DFT results

| Crystal | Symmetry | System | Functional | Remark | Result |
|---|---|---|---|---|---|
| rhombohedral Bi$_{2}$MgSnO$_{6}$ | R3 | - | r²SCAN | - | electron density of states mass 1.6 m_e; effective density of conduction states at 300 K 5.3e+19 per cm³; distance to the next conduction band 1.02 eV; hole mass 3.3 m_e; hole density of states mass 8.6 m_e; effective density of valence states at 300 K 6.3e+20 per cm³ |
| tetragonal Y$_{2}$La$_{4}$Pd$_{3}$Pt$_{3}$ | I4/mmm | - | PET-MAD-S 1.6 (machine-learned potential) | - | shear modulus (Hill average) 16.96 GPa; Young's modulus (Hill average) 47.79 GPa; elastic constant C11 112.3 GPa; elastic constant C12 82.87 GPa; elastic constant C13 67.19 GPa; elastic constant C33 127.4 GPa |
| amorphous Hf$_{0.65}$Nb$_{0.35}$O$_{2.175}$ | - | - | r²SCAN+rVV10 | a learned potential made the glass | harmonic heat capacity (500 K) 0.383 J/(g K); harmonic heat capacity (600 K) 0.396 J/(g K) |
| InAl2BiSb2 | P3m1 | (11-20) surface | r²SCAN+rVV10 | - | surface energy 0.58 J/m² |